C4OZr8 (space group P-4m2, No. 115) was studied in SevenNet-0 (machine-learned potential), where its unit cell volume equals 209.0 Å³, its number of formula units Z equals 1 and its volume per atom equals 16.08 Å³. Within WC, chalcopyrite GeP2Zn (space group I-42d, No. 122) is found to have a unit cell volume of 316.6 Å³ and a number of formula units Z of 4. Within HSE, KN2P (space group Fd-3m, No. 227) is found to have a unit cell volume (32 atoms) of 405.3 Å³. Within r²SCAN, CaGdNbO6Ti (space group Cc, No. 9) is found to have a unit cell volume of 957.6 Å³ and a number of atoms in the cell of 80. LuO3Y (space group P21/m, No. 11) was studied in MACE-MPA-0 (machine-learned potential), where its unit cell volume (10 atoms) equals 166.3 Å³. AlGa7Sb8 (space group Pmm2, No. 25) was studied in DFT-LDA, where its unit cell volume equals 445.6 Å³ and its number of formula units Z equals 1. Ru6Al5P (space group Immm) was studied in GGA-PBEsol, where its unit cell volume (Z = 2) equals 309.7 Å³. NdVGe3 (space group P63/mmc) was studied in r²SCAN, where its unit cell volume equals 192.3 Å³, its number of atoms in the cell equals 10 and its volume per atom equals 19.23 Å³. Al3In (space group Pmmm, No. 47) was studied in GGA-PBE, where its unit cell volume equals 77.61 Å³ and its number of formula units Z equals 1. Within PBE+U, Co2KO4Rb2 (space group Fdd2, No. 43) is found to have a unit cell volume (72 atoms) of 1225 Å³. Within GGA-PBEsol, HfGeO4 (space group P2/c) is found to have a unit cell volume (12 atoms) of 145.2 Å³. AlCo2Fe (space group Fm-3m, No. 225) was studied in r²SCAN, where its unit cell volume (Z = 4) equals 181.1 Å³. Within optB88-vdW, rhombohedral CsGeCl3 (space group R3m) is found to have a unit cell volume (hexagonal axes, Z = 3) of 466.4 Å³ and a volume per atom of 31.09 Å³. MnP2W (space group P21/m, No. 11) was studied in r²SCAN, where its unit cell volume (8 atoms) equals 112.9 Å³ and its volume per atom equals 14.11 Å³. Within PET-OMAD-S (machine-learned potential), AlV (space group P21/m, No. 11) is found to have a unit cell volume of 55.46 Å³ and a number of atoms in the cell of 4. Within GGA-PBE, Hg2Zn2SeTe3 (space group Pm) is found to have a unit cell volume (16 atoms) of 501.2 Å³. B2NP (space group R3m) was studied in GGA-PBE, where its unit cell volume (hexagonal axes) equals 106.4 Å³ and its number of formula units Z equals 3. MnSn3Sr (space group Pm-3m, No. 221) was studied in SevenNet-l3i5 (machine-learned potential) (remark: not the ground state), where its unit cell volume (Z = 1) equals 137.9 Å³ and its volume per atom equals 27.57 Å³. Within EAM (force field), Co4Pd (space group R-3m) is found to have a unit cell volume (hexagonal axes) of 181.1 Å³, a number of formula units Z of 3 and a volume per atom of 12.07 Å³. Co2Ge3Ni2Pd2 (space group Amm2, No. 38) was studied in SOGGA, where its unit cell volume (Z = 2) equals 225.6 Å³ and its volume per atom equals 12.54 Å³. Within r2SCAN+U, FeAlO3 (space group C2/m) is found to have a unit cell volume of 202.0 Å³, a number of atoms in the cell of 20 and a volume per atom of 10.10 Å³. tetragonal NbRu was studied in optPBE-vdW, where its unit cell volume (2 atoms) equals 32.13 Å³. YTi2Mn3 (space group P4/mmm) was studied in GGA-PBEsol, where its unit cell volume equals 89.06 Å³ and its number of formula units Z equals 1. Within r²SCAN, HgWN2 (space group P63/mmc) is found to have a unit cell volume of 101.4 Å³, a number of formula units Z of 2 and a volume per atom of 12.67 Å³.